{"formula": "B2 CoFe", "sg": "Pm-3m", "xc": "SevenNet-l3i5 (machine-learned potential)", "cell volume (Z = 1) [Å³]": 22.96}
{"formula": "Ni", "xc": "DFT-PBE", "unit cell volume [Å³]": 43.43, "number of atoms in the cell": 4, "volume per atom [Å³]": 10.86}
{"formula": "orthorhombic RhSBr", "sg": "Pmmn", "xc": "rev-vdW-DF2", "unit-cell volume (Z = 2) [Å³]": 131.4}
{"formula": "InAlP2", "sg": "P3m1", "xc": "DFT-PBEsol", "unit cell volume [Å³]": 91.20, "number of formula units Z": 1, "volume per atom [Å³]": 22.80}
{"formula": "tetragonal WPd8", "sg": "I4/mmm", "xc": "EAM (force field)", "unit cell volume [Å³]": 273.5, "number of formula units Z": 2, "volume per atom [Å³]": 15.20}
{"formula": "orthorhombic InAl3P3N", "sg": "Pmm2", "xc": "DFT (r2SCAN)", "conventional cell volume (8 atoms) [Å³]": 147.2}
{"formula": "Pt6In8Si", "sg": "R-3", "xc": "MS-B86bl", "unit cell volume (hexagonal axes, 45 atoms) [Å³]": 873.0}
{"formula": "tetragonal Rb2Nb4O5F2", "sg": "I4/mmm", "xc": "DFT-PBEsol", "cell volume V [Å³]": 383.8, "number of atoms in the cell": 26, "volume per atom [Å³]": 14.76}
{"formula": "HfCrN", "sg": "P4/nmm", "xc": "PET-OMat-S (machine-learned potential)", "volume of the unit cell (6 atoms) [Å³]": 71.97}
{"formula": "tetragonal Sr2AlNbO6", "sg": "I4/m", "xc": "MACE-MPA-0 (machine-learned potential)", "unit cell volume [Å³]": 244.0, "number of formula units Z": 2}
{"formula": "GaN", "xc": "DFT (r2SCAN)", "volume of the unit cell (4 atoms) [Å³]": 45.74}
{"formula": "antiperovskite Sr3SnO", "xc": "MACE-MPA-0 (machine-learned potential)", "unit-cell volume (Z = 1) [Å³]": 137.4, "volume per atom [Å³]": 27.49}
{"formula": "HfTiVN3", "sg": "P3m1", "xc": "DFT (r2SCAN)", "unit cell volume [Å³]": 59.75, "number of formula units Z": 1, "volume per atom [Å³]": 9.959}
{"formula": "cubic RbNi2F6", "sg": "Fd-3m", "xc": "DFT (r2SCAN)", "volume of the unit cell (72 atoms) [Å³]": 1007}
{"formula": "hexagonal-diamond Ge", "sg": "P6_3/mmc", "xc": "GFN1-xTB (tight binding)", "unit cell volume (4 atoms) [Å³]": 97.35, "volume per atom [Å³]": 24.34}
{"formula": "orthorhombic CsTi4Hg4", "sg": "Cmmm", "xc": "DFT (r2SCAN)", "volume of the conventional unit cell (18 atoms) [Å³]": 453.4}